- MgCd2ZnS4 (Pm): hybrid DFT (HSE06) unit cell volume (8 atoms) 186.5 Å³, volume per atom 23.31 Å³
- Ti<sub>2</sub>Nb<sub>4</sub>Zn<sub>3</sub>C<sub>3</sub> (C2/c): DFT (r2SCAN) unit-cell volume 681.1 Å³, number of formula units Z 4
- CuCd2AlS4 (I-42m): hybrid DFT (HSE06) cell volume V (16 atoms) 350.7 Å³
- CuGaSSe (I2<sub>1</sub>2<sub>1</sub>2<sub>1</sub>): SevenNet-0 (machine-learned potential) cell volume V (16 atoms) 331.9 Å³